Formula  Space group  Theory  Remark  Result
Yb2ZnOsO6  C2/m  DFT-r2SCAN  -  total magnetic moment 0.00 μB/formula unit
LaPtGe  I4_1md  DFT-r2SCAN  -  total magnetization 0.00 μB per formula unit
CaCu4As2  R-3m  r2SCAN+rVV10  -  total magnetic moment 0.00 μB/formula unit
CsSn2Br4Cl  I4/mcm  r2SCAN+rVV10  -  total spin moment 0.00 μB per formula unit
Fe3Pt4Si  I4/mmm  optB86b-vdW  another spin order may be lower  total spin moment 9.40 μB per formula unit
Co2B (dicobalt boride)  I4/mcm  PBE+D3  -  net magnetic moment 1.93 μB/formula unit
CoRh2Se4  C2/m  DFT-HSE06  other calculations of this phase find no net moment  net moment 3.00 μB/formula unit
MnNiAlSn  F-43m  DFT-PBE  another spin order may be lower  magnetic moment 3.58 μB/formula unit
PbFe2S4  I4/m  TASK  -  magnetic moment 0.00 μB per formula unit
Mg3Ni2  P4/mbm  DFT-r2SCAN  -  magnetic moment 0.00 μB/formula unit
Mg2Pb (magnesium plumbide)  Fm-3m  DFT-r2SCAN  -  magnetic moment 0.00 μB per formula unit
Mn2Cd5Ga  Pbam  DFT-HSE06  another spin order may be lower  magnetic moment 8.44 μB/formula unit
SiB6As  P-1  r2SCAN+rVV10  -  magnetic moment 0.00 μB per formula unit
Cs3Eu4AgMo8O32  C2  DFT-r2SCAN  the magnetic order is undecided  magnetic moment 24.0 μB per formula unit
Zr2Pd2In  P4_2/mnm  DFT-r2SCAN  -  magnetic moment per formula unit 0.00 μB
Co2NiCu5  R-3m  DFT-r2SCAN  the magnetic order is undecided  total magnetization 4.3 μB per formula unit